r2SCAN+rVV10 run on Tl2Cu2ThTe4 (C2/m, monoclinic) finished: field gradient Vzz (Tl) = 2.75 ×10²¹ V/m², field gradient's asymmetry (Tl) = 0.86, field gradient Vzz (Cu) = 1.23 ×10²¹ V/m², field gradient's asymmetry (Cu) = 0.26, quadrupole coupling size (Cu) = 6.56 MHz, highest NQR line (Cu) = 3.32 MHz